First-principles data

According to PBE0, rhombohedral LuFe2O4 (#166) has a unit-cell volume (hexagonal axes) of 254.7 Å³ and a number of atoms in the cell of 21.
According to DFT-PBEsol, rhombohedral NaYSSe (#160) has a unit-cell volume (hexagonal axes) of 281.9 Å³ and a number of atoms in the cell of 12.
At the DFT-r2SCAN level, hexagonal Sc4InC2Bi (#187) shows a unit cell volume of 149.5 Å³ and a number of formula units Z of 1.
At the OFR2 level, monoclinic CaGa2SiPN3 (#8) shows a cell volume V (Z = 2) of 220.7 Å³.
According to DFT-PBEsol, CaPbSn2O6 (P4/mmm) has a unit-cell volume (10 atoms) of 132.7 Å³.
At the DFT-r2SCAN level, monoclinic Sr4In (#14) shows a unit cell volume (20 atoms) of 956.6 Å³.
According to r²SCAN+rVV10, Li2PdH6 (Fm-3m) has a unit cell volume (Z = 4) of 291.6 Å³.
According to PET-MAD-S 1.6 (machine-learned potential), orthorhombic Hf3MoN4 (#31) has a cell volume V of 181.4 Å³ and a number of formula units Z of 2.
According to PET-MAD-S 1.6 (machine-learned potential), GaBi (Fm-3m) has a cell volume V (Z = 4) of 208.6 Å³.
According to DFT-r2SCAN, rhombohedral ZrNb5N6 (#155) has a volume of the conventional unit cell (hexagonal axes) of 391.1 Å³, a number of formula units Z of 3 and a volume per atom of 10.86 Å³.
At the DFT-PBEsol level, rhombohedral rubidium niobate (RbNbO3) (#160) shows a unit cell volume (hexagonal axes) of 201.4 Å³ and a number of atoms in the cell of 15.
At the DFT-r2SCAN level, triclinic Ag15Cu8Cd(PO4)8 (#1) shows a volume of the unit cell of 1635 Å³, a number of atoms in the cell of 128 and a volume per atom of 12.77 Å³.
At the DFT-r2SCAN level, trigonal CaAl2C2 (#164) shows a cell volume of 64.80 Å³ and a number of atoms in the cell of 5.
At the CHGNet 0.3.0 (machine-learned potential) level, orthorhombic tantalum pentoxide (Ta2O5) (#25) (remark: doubtful) shows a volume of the unit cell (14 atoms) of 179.9 Å³.
At the DFT-r2SCAN level, tetragonal PdCoSi4 (#123) shows a volume of the unit cell (Z = 1) of 84.10 Å³ and a volume per atom of 14.02 Å³.
According to DFT-r2SCAN, monoclinic La5Se7 (#12) has a cell volume V (24 atoms) of 730.1 Å³.
According to r²SCAN+rVV10, triclinic C20H32MnN6O12 (#2) has a volume of the unit cell (71 atoms) of 634.0 Å³.
According to DFT-r2SCAN, tetragonal Ba2Cu2CoO2Se2 (#139) (remark: doubtful: the run may have ended in a false, metastable or unconverged electronic or spin state) has a unit cell volume of 332.0 Å³ and a number of formula units Z of 2.
According to DFT-r2SCAN, rhombohedral silver chromium thiophosphate (AgCrP2S6) (#146) has a unit cell volume (hexagonal axes, 30 atoms) of 625.2 Å³.
According to DFT-PBE, hexagonal Ti6GaBSb (#174) has a unit cell volume of 144.9 Å³ and a number of formula units Z of 1.
According to DFT-PBEsol, D019 MgCd3 has a volume of the conventional unit cell (8 atoms) of 163.8 Å³.
According to DFT-PBEsol, tetragonal ZrCuGa2 (#129) has a cell volume V (Z = 2) of 128.9 Å³.
At the DFT-r2SCAN level, AuCu3-type YbIn3 shows a conventional cell volume of 97.68 Å³, a number of formula units Z of 1 and a volume per atom of 24.42 Å³.
According to r²SCAN+rVV10, triclinic C16H12Br2N4Zn (#2) has a volume of the conventional unit cell (70 atoms) of 800.1 Å³.
According to DFT-PBEsol, tetragonal Sc4ZrN4 (#87) has a volume of the unit cell (18 atoms) of 227.6 Å³.
At the DFT-PBE level, trigonal AlBN2 (#156) shows a cell volume V of 33.40 Å³, a number of atoms in the cell of 4 and a volume per atom of 8.351 Å³.
At the DFT-PBE level, rhombohedral InAlN2 (#166) shows a volume of the conventional unit cell (hexagonal axes, 12 atoms) of 130.9 Å³.
According to DFT-r2SCAN, tetragonal RhCo4 (#87) has a volume of the conventional unit cell (Z = 2) of 116.5 Å³ and a volume per atom of 11.65 Å³.
At the DFT-HSE06 level, YHfRuIr (I4/mmm) shows a unit cell volume of 293.4 Å³, a number of atoms in the cell of 16 and a volume per atom of 18.34 Å³.
At the PET-OMAD-S (machine-learned potential) level, cubic tellurium (Te) (#221) shows a conventional cell volume (1 atom) of 31.12 Å³.
According to DFT-r2SCAN, orthorhombic TiW3 (#63) has a unit cell volume of 252.8 Å³ and a number of atoms in the cell of 16.
According to AM05, Nb3Al3Si2C4 (P-3m1) has a cell volume V (12 atoms) of 147.2 Å³.